Computed values

According to HSE06 hybrid DFT, AlSrGeF [P3m1, no. 156] (temperature: 300, grain: 20) has a maximum directional lattice thermal conductivity κ_lat at T = 300 K (BTE with HSE06 force constants) of 3.98 W/(m·K), a mean lattice contribution to the thermal conductivity at 300 K with all elements monoisotopic (Boltzmann equation, HSE06) of 3.82 W/(m·K), a relative contribution of four-phonon processes to the scattering of heat-carrying modes at 300 K, from the Boltzmann transport equation with HSE06 of 11.9 %, a phonon mean free path at 50% cumulative lattice thermal conductivity at 300 K (BTE, HSE06) of 27.7 nm, a lattice thermal conductivity κa at 300 K (Boltzmann transport, HSE06 hybrid functional) of 3.98 W/(m·K) and a lattice thermal conductivity along the b axis at 300 K from the Boltzmann transport equation with HSE06 of 3.98 W/(m·K).

According to HSE06 hybrid DFT, Al3AgAs2Te2 [P-4m2, no. 115] has a maximum directional lattice thermal conductivity κ_lat at T = 300 K (BTE with HSE06 force constants) of 4.31 W/(m·K).

At the HSE06 hybrid DFT level, tialite (TiAl2O5) (temperature: 300) shows a maximum directional lattice thermal conductivity κ_lat at T = 300 K (BTE with HSE06 force constants) of 12.49 W/(m·K), a mean lattice contribution to the thermal conductivity at 300 K with all elements monoisotopic (Boltzmann equation, HSE06) of 11.74 W/(m·K), a relative contribution of four-phonon processes to the scattering of heat-carrying modes at 300 K, from the Boltzmann transport equation with HSE06 of 9.8 %, a phonon mean free path at 50% cumulative lattice thermal conductivity at 300 K (BTE, HSE06) of 139.0 nm, a lattice thermal conductivity κa at 300 K (Boltzmann transport, HSE06 hybrid functional) of 10.22 W/(m·K) and a lattice thermal conductivity along the b axis at 300 K from the Boltzmann transport equation with HSE06 of 12.49 W/(m·K). Measurements on it find a thermal conductivity of 2 W/(m K) (tialite, ceramic, sintered at 1500 C, density only 2.9-3.0 g/cm3).